Computed values

* InGaSSe in R3m, neutral In on the Se site (next to 3 In), 32-atom simulation cell: DFT (LDA) calculated energy gap between occupied and unoccupied states 0.000 eV